Calculated properties

When Ca2O6PtY (P21/c, monoclinic) is calculated with r²SCAN, the slope of ln(magnetic moment) vs. ln(volume) is 0.08 and the inverse volume compressibility is 152 GPa.

We ran r²SCAN on ScTi2 (Cmcm) and found that its slope of ln(magnetic moment) vs. ln(volume) is 3.34 and its inverse volume compressibility is 81.6 GPa.